Simulation summary

r2SCAN meta-GGA run on Sc₅Ge₃ [I4/mcm, #140] finished: net moment = 0.13 μB per atom
r2SCAN meta-GGA run on Ti₆Pt₅Zn [C2/m, #12] finished: net moment = 0.00 μB per atom
r2SCAN meta-GGA run on Co2MnSn [Fm-3m] (remark: the magnetic order is undecided) finished: net moment = 1.30 μB per atom [observed: saturation moment per atom = 1.27 μB]
optB86b-vdW run on SbCl₄F [I4/m, #87] finished: net moment = 0.00 μB per atom
r2SCAN meta-GGA run on Fe₂Pd₈Au [Immm, #71] finished: net moment = 0.83 μB per atom
r2SCAN meta-GGA run on InRhVO₆ [P1̄, #2] (remark: the magnetic order is undecided) finished: net moment = 0.07 μB per atom
r2SCAN meta-GGA run on Cr₆O₁₁ [P1̄, #2] finished: net moment = 0.82 μB per atom
r2SCAN+rVV10 run on CsAgZn₁₂Al₂ [Amm2, #38] finished: net moment = 0.00 μB per atom
r2SCAN+U run on RbNpTaO₆ [Imma, #74] finished: net moment = 0.00 μB per atom
r2SCAN meta-GGA run on CoPdSe₄ [P2₁/c, #14] finished: net moment = 0.23 μB per atom
r2SCAN meta-GGA run on NaGd₂CuS₄ [Cmcm, #63] finished: net moment = 0.00 μB per atom
MVS run on orthorhombic SmVO₃ finished: net moment = 1.40 μB per atom
r2SCAN+U+rVV10 run on MnGeTeO₆ [P312, #149] finished: net moment = 0.00 μB per atom
r2SCAN+U run on RbFe(SO₄)₂ [P3̄, #147] finished: net moment = 0.00 μB per atom
r2SCAN meta-GGA run on K₃Cr₁₁S₁₈ [C2/m, #12] finished: net moment = 0.00 μB per atom
PBEsol+U run on RbMoSO₆ [P312, #149] finished: net moment = 0.11 μB per atom
r2SCAN meta-GGA run on Sc₂VO₅ [P1, #1] (remark: the magnetic order is undecided) finished: net moment = 0.12 μB per atom
HSE06+D3 run on BaAg2GeS4 [I-42m] finished: net moment = 0.00 μB per atom
r2SCAN meta-GGA run on Ca₂AlVO₅ [Ima2, #46] finished: net moment = 0.00 μB per atom
r2SCAN meta-GGA run on CuMg₄O₅ [I4/mmm, #139] finished: net moment = 0.10 μB per atom
r2SCAN meta-GGA run on La₂YScO₆ [P2₁/c, #14] finished: net moment = 0.00 μB per atom
r2SCAN meta-GGA run on BaGdZn₂Ge₂ [P6₃/mmc, #194] finished: net moment = 0.00 μB per atom
r2SCAN+rVV10 run on SrCeCuTe3 [Cmcm] finished: net moment = 0.00 μB per atom
TASK run on ThCr2Si2-type NpFe₂Ge₂, (1 0 0) face, 4.0 Å film (remark: doubtful) finished: net moment = 0.04 μB per atom
r2SCAN meta-GGA run on CaCdBe2F8 [I-4] finished: net moment = 0.00 μB per atom
r2SCAN meta-GGA run on Sr₄CdSn₁₁O₁₆ [P1, #1] finished: net moment = 0.00 μB per atom
r2SCAN+U run on Ba₁₀Mg₂Al₂RuTa₂W₃O₃₀ [Immm, #71] finished: net moment = 0.00 μB per atom
r2SCAN meta-GGA run on CaPdZn [Imma] finished: net moment = 0.00 μB per atom
r2SCAN meta-GGA run on NbVB₃ [Cmcm, #63] finished: net moment = 0.00 μB per atom
r2SCAN+U run on FeClF [P4₂/mmc, #131] finished: net moment = 0.00 μB per atom
r2SCAN meta-GGA run on Y₈RhZn₂ [C2/m, #12] finished: net moment = 0.03 μB per atom
r2SCAN+U run on FeAlO3 [Pna21] finished: net moment = 0.00 μB per atom [observed: saturation moment per atom = 0.08 μB (orthorhombic, powder, approximate, spontaneous magnetization per Fe)]